Simulation summary

r2SCAN+rVV10 gives AlAs3Sr3 (space group #64) (at 600 K) a cubic anharmonic force as a percentage of the harmonic force at classical thermal displacements of 27, a four-phonon scattering as a percentage of all scattering of heat-carrying phonons of 11 and a coherence contribution to lattice thermal conductivity in percent of 26. MACE-MPA-0 (machine-learned potential) predicts that Pt substituting for Ni (site 1 of 3) in Fe3Co4Ni5 (space group P2/m) (1 in 10) has a ΔE_sub of -0.2 eV. r2SCAN+rVV10 with HSE06 band edges gives N on Se's site in Zn3In2Se6 (space group R3) (site 3a at 0 0 0.3) (remark: further charges may be stable) a ZPL (e⁻ capture at q = 0) of 1.47 eV, a relaxation energy E_rel (electron capture, initial charge 0) of 0.41 eV, a mean phonon energy E_ph for capture of an electron by the 0 charge state of 19 meV, a Huang–Rhys factor (lower bound) for electron capture in the 0 charge state of 21.5, a classical barrier for nonradiative electron capture in the 0 charge state of 0.69 eV and a PL peak position for radiative electron capture by the 0 charge state of 1.06 eV. r2SCAN+U gives CaFe3O12Si4 (space group #5) a principal EFG component V_zz at the Ca site of -4.44 ×10²¹ V/m², an electric field gradient asymmetry η at the calcium nucleus of 0.84, a modulus of the calcium nuclear quadrupole coupling e²Qq/h of 4.38 MHz and a Ca NQR frequency ν_NQR (highest line) of 0.867 MHz. r2SCAN+rVV10 gives BrCl4In (space group #15) a VBM-referenced center of mass of the occupied Cl 3p partial DOS of -2.17 eV. r2SCAN meta-GGA predicts that YCu2Sb2 (space group Cmcm) has a real part of the dielectric constant at a wavelength of 633 nm of 5.4 and an imaginary part of the dielectric function at 633 nm of 18. DFT (PBEsol) predicts that ordered Sn0.5Ge0.5Pb2 (space group #156) has a frequency of the lowest Γ-point optical mode (negative values denote imaginary frequencies) of 12.62 cm^-1. DFT (PBEsol) gives GeMgN2 (space group #8) an electron effective mass of 0.21 mₑ.